Calculated properties

compound & symmetry & system & theory & remark & result \\
\hline
Rb$_{2}$PbCd$_{2}$Se$_{4}$ & C2/m, #12 & - & r2SCAN shifted to the HSE06 gap+SOC & - & static index of refraction (electronic only) 2.50; high-frequency relative permittivity 6.24; n at 589 nm 2.81; long-wavelength birefringence 0.066; Δn at 589 nm 0.151; absorption threshold for vertical transitions at α = 1 μm⁻¹ 2.30 eV \\
PbCeN & P4/nmm & - & r2SCAN & - & computed band gap with SOC 0.00 eV \\
C$_{7}$H$_{10}$O$_{5}$ & P1, #1 & - & rVV10 & - & ΔH$_{f}$ -0.5 eV/atom \\
gamma-Ag$_{3}$SI & - & - & r2SCAN & - & energy offset between the first and second valence bands 0.30 eV \\
Zr$_{2}$CuSb & P2$_{1}$/m, #11 & - & r2SCAN & - & Drude plasma energy ħΩ_p 3.39 eV; Fermi velocity v$_{F}$ (rms) 3.54 ×10⁵ m/s; product of resistivity and mean free path 15.8 ×10⁻¹⁶ Ω m²; minimum plasma frequency 2.39 eV; maximum plasma frequency 4.49 eV; resistivity scaling figure of merit ρλ for the best axis 8.99 ×10⁻¹⁶ Ω m² \\
Cs$_{2}$(H$_{3}$PO$_{4}$)(SeO$_{4}$) & P2$_{1}$/c, #14 & - & r2SCAN & - & mean Bader charge on cesium atoms 0.92 e; mean Bader charge on hydrogen atoms 0.67 e; mean Bader charge on phosphorus atoms 3.87 e; mean Bader charge on selenium atoms 2.95 e; mean Bader charge on oxygen atoms -1.33 e \\
NaTlCd$_{2}$O$_{4}$ & I4/mmm, #139 & - & HSE06 & - & computed direct band gap 2.05 eV; computed band gap with SOC 0.90 eV; computed smallest same-k valence-to-conduction gap with SOC 2.03 eV \\
MnFe3(PO4)4 & Pc & - & r2SCAN+U & - & ΔH$_{f}$ -2.2 eV/atom \\
K$_{2}$PtAs$_{2}$ & Cmcm, #63 & - & G0W0 with spin-orbit coupling & - & computed bandgap 0.9 eV \\
BaSrCaMgSi$_{2}$O$_{8}$ & P3m1, #156 & hole carriers & HSE06+SOC & - & thermoelectric power at 300 K and a carrier density of 1e+18 cm⁻³ 776 μV K⁻¹; thermoelectric power at 300 K and a carrier density of 1e+19 cm⁻³ 577 μV K⁻¹; thermoelectric power at 300 K and a carrier density of 1e+20 cm⁻³ 380 μV K⁻¹; thermoelectric power at 300 K and a carrier density of 1e+21 cm⁻³ 188 μV K⁻¹ \\
HfTi$_{5}$N$_{4}$ & C2/m, #12 & - & r2SCAN & - & modulus of elasticity in shear 126 GPa; elastic modulus 315 GPa; Poisson's coefficient ν 0.26; density 6.68 g/cm3; modulus of hydrostatic compression 216 GPa; universal anisotropy index (5G_V/G$_{R}$ + K$_{V}$/K$_{R}$ − 6) 0.28 \\
BeCu$_{2}$SiSe$_{2}$S$_{2}$ & Pm, #6 & superlattice with 2/2 periodicity & r2SCAN & - & density 4.416 g/cm3; mean nearest-neighbor separation 2.199 angstrom; unit-cell parameter a 7.332 angstrom; unit cell dimension b 3.653 angstrom; length of lattice vector c 10.85 angstrom; cell angle beta (conventional cell) 90.18 degrees \\
Ta5WCN5 & Pm & - & r2SCAN+SOC & - & density of states within about 0.4 eV of the Fermi energy 0.145 states/eV per atom \\
Cu2GaAlS4 & I-4 & - & r2SCAN+rVV10 & - & net magnetic moment μ 0.0 μ_B/atom \\
V3Zn6Al2Ga & C2/m & -1.5% biaxial strain in the (001) plane & HSE06 & - & computed bandgap 0.0 eV \\
Hf$_{2}$NbN$_{3}$ & Immm, #71 & - & rev-vdW-DF2 & doubtful: it includes the strain energy of another functional's geometry & ΔH$_{f}$ -1.7 eV/atom \\
Sr$_{3}$Al$_{3}$Ge$_{2}$SbO$_{14}$ & P321, #150 & - & r2SCAN & - & computed smallest same-k valence-to-conduction gap with SOC 4.44 eV \\
GaAlSb$_{2}$ & R3m, #160 & point defect $\mathrm{O_{Sb}}$, 3a site at (0, 0, 0.12) & HSE06 & - & (+/-) level relative to the valence band maximum 0.66 eV; (+/-) level's depth below the conduction band minimum 0.39 eV \\
Sc$_{8}$Co$_{2}$Sn & C2/m, #12 & - & r2SCAN & - & Bader volume averaged over Sc sites 15.2 Å^3; Bader volume averaged over Co sites 35.1 Å^3; Bader volume averaged over Sn sites 44.1 Å^3 \\
rhombohedral MoB$_{2}$(01$\bar{1}$2) on top of body-centered cubic Nb(110) & - & - & r2SCAN+rVV10 & - & ideal work of separation (W$_{sep}$) 5.14 J m-2; smallest cross-interface atomic separation 2.29 angstrom; contact potential difference Φ(film) − Φ(substrate) -0.40 eV \\
K2PtCl4 & P4/mmm & - & r2SCAN+rVV10 & - & max. phonon frequency 330 cm⁻¹; mean phonon frequency 155 cm⁻¹; Debye temperature from the mean lattice vibrational frequency 297 K; largest gap in the phonon spectrum 93 cm⁻¹; phonon zero-point energy E$_{ZP}$ 28.8 meV/atom; c$_{v}$ at 298 K 0.396 J/g·K \\
SrFeP2O7 & P21/c & - & r2SCAN+U & - & bulk modulus B 70 GPa \\
HgCd$_{3}$Se$_{4}$ & P$\bar{4}$3m, #215 & point defect $\mathrm{Se_{Hg}}$, defect formation energy minimized over growth conditions & r2SCAN+rVV10 with HSE06 band edges & - & E$_{f}$(q = +2, E$_{F}$ = E$_{VBM}$) 0.95 eV; E$_{f}$(q = +1, E$_{F}$ = E$_{VBM}$) 1.11 eV; E$_{f}$(q = 0, E$_{F}$ = E$_{VBM}$) 1.49 eV; E$_{f}$(q = -1, E$_{F}$ = E$_{VBM}$) 2.90 eV; E$_{f}$(q = -2, E$_{F}$ = E$_{VBM}$) 4.18 eV \\
Zr$_{2}$AlGe & P2$_{1}$/m, #11 & - & r2SCAN & - & Drude plasma energy ħΩ_p 3.58 eV; Fermi velocity v$_{F}$ (rms) 4.66 ×10⁵ m/s; product of resistivity and mean free path 18.3 ×10⁻¹⁶ Ω m²; minimum plasma frequency 2.56 eV; maximum plasma frequency 4.80 eV; resistivity scaling figure of merit ρλ for the best axis 10.2 ×10⁻¹⁶ Ω m² \\
Lu$_{6}$IrO$_{12}$ & R$\bar{3}$, #148 & T/K = 300 & r2SCAN & - & lattice thermal conductivity along the a axis 3.7 W/m·K; κ$_{L}$ along b 3.7 W/m·K; lattice thermal conductivity along [001] 4.9 W/m·K \\
MnFe3 & Pm-3n & (210) surface & r2SCAN & - & work function Φ 4.2 eV \\
Ag$_{3}$CuS$_{2}$ & P1, #1 & - & r2SCAN & - & hole effective mass along a direction 12° from [1$\bar{1}$0] 0.32 m₀; hole effective mass at 15 degrees from the crystallographic c direction 1.2 m₀; hole effective mass along a direction 25° from [110] 1.6 m₀ \\
Sn$_{3}$S$_{5}$Se & P31m, #157 & - & HSE06+D3 & - & unit-cell parameter a 6.365 angstrom; length of lattice vector c 6.149 angstrom; density 4.582 g/cm3; mean nearest-neighbor separation 2.567 angstrom; mean interlayer d-spacing 6.149 angstrom \\
La$_{3}$Au$_{4}$In$_{4}$ & Immm, #71 & - & r2SCAN & metallic, and in good metals electrons carry most of the heat & B/G 2.86; longitudinal sound velocity 3.42 km/s; transverse wave speed c$_{T}$ 1.67 km/s; average acoustic velocity 1.87 km/s; Debye characteristic temperature 192 K; lower limit of lattice thermal conductivity 0.44 W/m·K \\
KBaHg$_{4}$ & Imm2, #44 & - & r2SCAN & - & imaginary part of the dielectric constant due to interband transitions at 0.5 eV 77; imaginary part of the dielectric constant due to interband transitions at 0.75 eV 31; imaginary part of the dielectric constant due to interband transitions at 1 eV 19; imaginary part of the dielectric constant due to interband transitions at 1.25 eV 16; imaginary part of the dielectric constant due to interband transitions at 1.5 eV 12; imaginary part of the dielectric constant due to interband transitions at 2 eV 14 \\
CsKMnI$_{4}$ & P2$_{1}$/m, #11 & - & r2SCAN+U+rVV10 & - & net magnetic moment μ 0.0 μ_B/atom \\
ScNi$_{3}$ & Pm$\bar{3}$m, #221 & - & r2SCAN+SOC & - & orbital moment per Ni atom (M ∥ a) 0.019 μB \\